DFT results

Ba2(BO3)Cl [P-3m1] was studied in r²SCAN, where its electron band mass equals 0.63 m_e.

WAgCa₂O₆ [P2₁/c] was studied in r²SCAN, where its electron band mass equals 1.70 m_e.

Within r²SCAN+U, Cr₂Al₃Y₃O₁₂ [Ia3̄d] is found to have an electron band mass of 4.90 m_e.

C₆H₈MnO₄S₂ [P2₁2₁2] was studied in r²SCAN+rVV10, where its electron band mass equals 7.30 m_e.

Within r²SCAN, LiKSO₄ [F4̄3m] is found to have an electron band mass of 0.64 m_e.

Within AM05, AlInNa₂Se₄ [I4̄] is found to have an electron band mass of 0.24 m_e.

Within GGA-PBEsol, parawollastonite-type CdSiO₃ (uniaxial strain ∥ [010]: +1%) is found to have an electron band mass of 0.37 m_e.

Within r²SCAN, dolomite-type BaTi(BO3)2 [R-3] is found to have an electron band mass of 2.70 m_e.

Within r²SCAN+D3(BJ), C₆H₈N₃S₅Re [P1̄] is found to have an electron band mass of 3.21 m_e.

ordered Sr₀.₅Ba₀.₅O₂ [C2/m] was studied in r²SCAN+D3(BJ)-ATM, where its electron band mass equals 0.58 m_e.

Within HSE, half-Heusler PtHfGe is found to have an electron band mass of 0.85 m_e.

anti-La2O3-type Mg₃N₂ (biaxial ε∥ = -3%, (112̄0) plane) was studied in mBJ, where its electron band mass equals 0.27 m_e.

Y2ScInN4 [Cmmm] was studied in AM05, where its electron band mass equals 0.26 m_e.

In₂Ca₃O₆ [I4/mmm] was studied in HSE, where its electron band mass equals 0.34 m_e.

Within r²SCAN+rVV10, SnTlCsS₃ [P1̄] is found to have an electron band mass of 1.30 m_e.

Within AM05, Li4OI2 [I4/mmm] is found to have an electron band mass of 0.61 m_e.